First-principles data

Task: estimate the GGA-PBEsol result for Li₂TiCrSe₄ [P2/m].
Answer: magnetic moment 3.79 μB per formula unit

Task: estimate the r²SCAN result for Sr₂Eu(BO₃)₂ [C2/m].
Answer: net moment 7.00 μB per formula unit

Task: estimate the SCAN result for defect antifluorite Li₆CoO₄ (remark: other calculations of this phase find no net moment).
Answer: magnetic moment per formula unit 3.00 μB

Q: What does HISS give for Co2Pt2Ni3 [Cm] (remark: another spin order may be lower)?
A: The net magnetic moment per formula unit is 7.59 μB.

Task: estimate the r2SCAN+rVV10 result for Pt₂Cu [C2/m].
Answer: magnetic moment 0.00 μB per formula unit

Q: What does GGA-PBEsol give for CaCoPtO₆ [P312] (remark: another spin order may be lower)?
A: The magnetic moment is 2.80 μB/formula unit.

Task: estimate the r²SCAN result for SrTi3O7 [Cm].
Answer: magnetic moment 0.00 μB per formula unit

Q: What does revPBE give for L12 Fe3Pt [Pm-3m]?
A: The net moment is 8.51 μB per formula unit.

Task: estimate the r²SCAN result for alpha-quartz GeO2 [P3121].
Answer: total magnetic moment 0.00 μB/formula unit

Q: What does r2SCAN+rVV10 give for Cs₂TlScF₆ [Fm3̄m]?
A: The net moment is 0.00 μB per formula unit.

Task: estimate the r²SCAN result for NbMnB₄ [Pmmm].
Answer: magnetic moment 0.00 μB per formula unit

Q: What does HSEsol give for TlScSe₂ [R3̄m]?
A: The magnetic moment is 0.00 μB/formula unit.

Task: estimate the r²SCAN result for Pt2Au13 [P-1].
Answer: total magnetic moment per formula unit 0.00 μB

Task: estimate the HSE06+D3 result for CuBe2AlTe4 [I-42m].
Answer: total spin moment 0.00 μB per formula unit

Q: What does HSE give for Ra2BiTaO6 [Fm-3m]?
A: The total spin moment is 0.00 μB per formula unit.

Task: estimate the optB88-vdW result for C15 ZrFe₂.
Answer: net magnetic moment 2.78 μB per formula unit